Calculated properties

Compound	Symmetry	Case	Functional	Remark	Result
MgGeTeO₆	P3̄1c	Ge_Mg	HSE06	further charges may be stable	(2+/0) charge transition level above the VBM 2.97 eV; (2+/0) charge transition level below the CBM 1.75 eV
NbNi₁₂Ga₃	P4/mmm	-	r2SCAN	-	density of states at the Fermi level 0.49 per eV per atom
amorphous Hf86Ta14 oxide	-	-	r2SCAN+rVV10	a learned potential made the glass	mass density 9.299 g cm⁻³; Young's modulus E 134.622 GPa; mean coordination of the cations 6.440; bond length averaged over all bonds 2.096 angstrom; energy of formation from the elements -3.618 eV/atom
TiMnGa₂	P4/mmm	-	r2SCAN	-	reflectivity (450 nm) 46 %; reflectivity (550 nm) 48 %; reflectivity (633 nm) 50 %; reflectivity (650 nm) 50 %
Sr₂InNbO₆	Fm3̄m	-	LDA	doubtful: it includes the strain energy of another functional's geometry	ΔH_f -2.94 eV/atom
6H-Ba₃InIr₂O₉	-	-	r2SCAN	-	Ir 5d orbital occupancy per atom 6.5; mean energy of the filled iridium 5d states measured from the Fermi level -4.24 eV; O 2p orbital occupancy per atom 5.0; mean energy of the filled oxygen 2p states measured from the Fermi level -3.55 eV
HfTe	P4/nmm	-	G₀W₀@r2SCAN	-	τ_e at 2 eV (G₀W₀) 3.9 fs; G0W0 electron inelastic mean free path at 2 eV 1.7 nm; G0W0 electron inelastic mean free path at 5 eV 0.9 nm; hot-hole lifetime at 2 eV (G0W0) 5.7 fs; hot-hole inelastic mean free path λ_h at 2 eV from one-shot GW 1.2 nm
SrLaPd5Ge2	P4/mmm	-	r2SCAN	-	La quadrupolar coupling magnitude 32.4 MHz; highest zero-field quadrupole resonance frequency of the La nuclei 6.95 MHz; V_zz(Ge) 8.13 ×10²¹ V/m²; EFG asymmetry parameter η at the Ge site 0.00; Ge quadrupolar coupling magnitude 38.5 MHz; highest zero-field quadrupole resonance frequency of the Ge nuclei 6.42 MHz